First-principles data

Q: What does r2SCAN+SOC give for BaAg2Cs2Cl6 in C2/m?
A: The r2SCAN-calculated gap including spin-orbit effects is 3.53 eV.

Task: estimate the r2SCAN+rVV10 result for Cs2CrNp2S6 in C2/m.
Answer: electric field gradient (EFG) Vzz at cesium nuclei -14.9 ×10²¹ V/m², quadrupole asymmetry parameter for cesium 0.11, magnitude of the Cs quadrupole coupling constant 1.23 MHz and Cs NQR frequency ν_NQR (highest line) 0.264 MHz

Q: What does r2SCAN+rVV10 give for Nd4Sb3 in I-43d?
A: The mean Nd Bader volume is 23.1 Å³ and the mean Sb Bader volume is 39.8 Å³.

Task: estimate the DFT-r2SCAN result for Y on Hf's site next to interstitial H in monoclinic HfO2 in P21/c.
Answer: binding energy of the complex (Y_Hf′ + H_i^{•} ⇌ (Y_Hf-H_i)^{×}, energy released on pairing) 0.39 eV and binding energy of the complex (Y_Hf′ + H_i′ ⇌ (Y_Hf-H_i)′′, energy released on pairing) -0.07 eV